Within r2SCAN+rVV10, Li2Sr2Zn [C2/c] is found to have a cell volume V of 612.0 Å³, a number of atoms in the cell of 20 and a volume per atom of 30.60 Å³. Within r2SCAN meta-GGA, Ti4CuAu3 [Pmma] is found to have a volume of the conventional unit cell (Z = 2) of 259.0 Å³. Within r2SCAN meta-GGA, NaSr2OsTc2O9 [C2/m] is found to have a unit cell volume (Z = 4) of 721.2 Å³. Cd2SnO4 [Pbam] was studied in PET-MAD-S 1.6+D3(BJ) (machine-learned potential), where its cell volume V equals 175.7 Å³ and its number of formula units Z equals 2. Within SevenNet-l3i5 (machine-learned potential), RuIr [R-3m] is found to have a volume of the unit cell (hexagonal axes, 6 atoms) of 85.49 Å³. NbN [I41md] was studied in PET-OMAD-S (machine-learned potential), where its unit cell volume equals 85.43 Å³ and its number of atoms in the cell equals 8. Pd3Zn2O8 [C2/m] was studied in r2SCAN meta-GGA, where its unit cell volume (26 atoms) equals 293.6 Å³ and its volume per atom equals 11.29 Å³. Within r2SCAN meta-GGA, Na2Sn2O3 [R32] is found to have a conventional cell volume (hexagonal axes) of 368.8 Å³ and a number of atoms in the cell of 21. Within r2SCAN meta-GGA, CdInPS [R3m] is found to have a unit cell volume (hexagonal axes) of 307.4 Å³ and a number of formula units Z of 3. Ba3Am2O7 [I4/mmm] was studied in r2SCAN meta-GGA, where its unit-cell volume equals 428.4 Å³ and its number of formula units Z equals 2. CdZn4S4Te [Cm] was studied in Stillinger-Weber (force field), where its unit cell volume equals 452.6 Å³ and its number of formula units Z equals 2. Within r2SCAN meta-GGA, BaFe2Se3 [Pnma] is found to have a conventional cell volume of 610.3 Å³, a number of atoms in the cell of 24 and a volume per atom of 25.43 Å³.